Calculated properties

At the r²SCAN level, YCu4Al2 [I4/mmm] shows a modulus of rigidity of 59.4 GPa, a Young's modulus E of 153 GPa, a Poisson's ratio of 0.29, a theoretical density of 6.40 g/cc, a hydrostatic bulk modulus of 120 GPa and an A^U of 0.44. At the r²SCAN level, HfTaN [P3m1] shows a modulus of rigidity of 137 GPa, a Young's modulus E of 346 GPa, a Poisson's ratio of 0.26, a theoretical density of 14.5 g/cc, a hydrostatic bulk modulus of 245 GPa and an A^U of 0.55.